Calculated properties

r2SCAN+U+rVV10 run on V₃O₇ (space group Pmmn) finished: formation energy per atom = -2.29 eV/atom; vs lab value: V3O7 (C2/c): formation enthalpy = -2327.9 kJ/mol (298 K)
r2SCAN+rVV10 run on C₁₆H₁₂Cd₃N₂O₁₆ (space group P1̄) finished: formation energy per atom = -0.79 eV/atom
PBEsol+D3(BJ) run on Ga2TeS (space group P-6m2), P3m1 order with 0% unlike pairs (remark: doubtful: it includes the strain energy of another functional's geometry) finished: formation energy per atom = -0.44 eV/atom
OFR2 run on AuRbTeSe₂ (space group C2/c) finished: formation energy per atom = -0.49 eV/atom
DFT-r2SCAN run on ilmenite-type MnZnO₃ finished: formation energy per atom = -1.89 eV/atom
DFT-r2SCAN run on Zn₂AgSc₃ (space group P4/mmm) finished: formation energy per atom = -0.36 eV/atom
DFT-r2SCAN run on HgAs₂ (space group Fmmm) finished: formation energy per atom = 0.31 eV/atom
DFT-r2SCAN run on Ga₄RhSc (space group Cmcm) finished: formation energy per atom = -0.58 eV/atom
DFT-r2SCAN run on TiAg₂O₃ (space group C2/c) finished: formation energy per atom = -1.73 eV/atom
rev-vdW-DF2 run on IrSr₂Ge (space group Amm2) finished: formation energy per atom = -0.41 eV/atom
PET-OMat-S (machine-learned potential) run on AgPd₂Cr (space group P4/mmm) finished: formation energy per atom = 0.00 eV/atom
DFT-r2SCAN run on Ir3Ga5 (space group P-4n2) finished: formation energy per atom = -0.52 eV/atom